{"formula": "VTe4", "sg": "P4/mcc", "case": "(100) surface, ending in Te over Te and V, from the bulk band edges", "xc": "r2SCAN+rVV10", "surface IP [eV]": 4.73}
{"formula": "Ti4S3O3", "sg": "C2, #5", "xc": "PBEsol", "near-Fermi-level density of states (DOS, window half-width ≈ 0.4 eV) [states/eV per atom]": 0.636, "spin polarisation near the Fermi level [%]": -1.16, "Voigt–Reuss–Hill shear modulus [GPa]": 52.31, "E_Hill [GPa]": 135.2, "highest phonon frequency at q = 0 for the cell used in the calculation [cm⁻¹]": 534.2, "largest atomic spin magnetic moment [μ_B]": 0.197}
{"formula": "ZrFe6Ge4", "sg": "R-3m, #166", "xc": "r²SCAN", "elastic constant C11 [GPa]": 287, "elastic constant C12 [GPa]": 89.3, "elastic constant C13 [GPa]": 64.6, "elastic constant C33 [GPa]": 322, "elastic constant C44 [GPa]": 26.3, "elastic constant C14 [GPa]": -9.1}
{"formula": "CuMnTiS4", "sg": "Imma", "xc": "HSE06", "computed Eg (one spin channel) [eV]": 0.55}
{"formula": "K2Hg(SeO3)2", "sg": "R-3m, #166", "xc": "r²SCAN", "effective mass of holes in the a–b plane [m₀]": 10, "mh* along c [m₀]": 15}
{"formula": "hexagonal GaN", "case": "Li atom occupying a Ga lattice site next to a B atom occupying a Ga lattice site", "xc": "HSE06", "remark": "the host may rearrange around B_Ga–Li_Ga(+1)", "association energy for B_{Ga}^0 + Li_{Ga}^+ -> (B_{Ga}–Li_{Ga})^+ (positive means attraction) [eV]": 0.99}
{"formula": "ordered Ga0.5Al0.5N", "sg": "I-42d, #122", "case": "n-type conduction", "xc": "HSE06+SOC", "Seebeck coefficient at 900 K and a carrier concentration of 1e+18 cm⁻³ [μV/K]": -487, "Seebeck coefficient at 900 K and a carrier concentration of 1e+19 cm⁻³ [μV/K]": -294, "Seebeck coefficient at 900 K and a carrier concentration of 1e+20 cm⁻³ [μV/K]": -150}
{"formula": "Ti3Ru4Al", "sg": "R-3m, #166", "xc": "SCAN", "cell volume per atom [Å³ per atom]": 13.9}
{"formula": "Rb2TlGe2Cl7", "sg": "C2/m, #12", "xc": "r2SCAN+rVV10", "me* (DOS) [m₀]": 0.83, "electron effective density of states (Nc) at 300 K [cm⁻³]": 1.9e+19, "spacing of the two lowest CBs [eV]": 0.00, "hole effective mass [m₀]": 0.28, "hole density-of-states effective mass [m₀]": 0.56, "Nv at 300 K [cm⁻³]": 1.1e+19}
{"formula": "δ-Pd2Al3", "sg": "P-3m1, #164", "xc": "PBEsol", "near-Fermi-level density of states (DOS, window half-width ≈ 0.2 eV) [states/eV per atom]": 0.234}
{"formula": "PaPuGe2O8", "sg": "I-4m2, #119", "xc": "r²SCAN", "ab-plane effective electron mass [m₀]": 39, "electron effective mass along c [m₀]": 16}
{"formula": "Na2Ti(OH)6", "sg": "R-3", "xc": "r2SCAN+rVV10", "Vzz at the H nucleus [×10²¹ V/m²]": 4.26, "H quadrupolar asymmetry parameter ηQ": 0.04, "H quadrupolar coupling constant CQ (absolute value) [MHz]": 0.294, "H NQR frequency ν_NQR (highest line) [MHz]": 0.224}
{"formula": "Pd3S2", "sg": "C2/c", "xc": "r²SCAN", "cell volume per atom [Å³ per atom]": 16.7}
{"formula": "YInGa2S6", "sg": "C2/c, #15", "xc": "r2SCAN+SOC", "valence-band spin splitting [meV]": 0.00, "valence-band spin-splitting strength αv [eV Å]": 0.00, "conduction-electron spin splitting [meV]": 0.00, "spin-splitting coefficient αCB [eV Å]": 0.00}
{"formula": "Rh3As2", "sg": "P-4m2, #115", "xc": "r²SCAN", "average interband ε₂ between 800 and 2500 nm": 26}
{"formula": "Zr2BC", "sg": "Amm2, #38", "xc": "LDA", "near-Fermi-level density of states (DOS, window half-width ≈ 0.2 eV) [states/eV per atom]": 0.467, "mean magnitude of the group velocity on the Fermi surface [10⁵ m/s]": 3.942}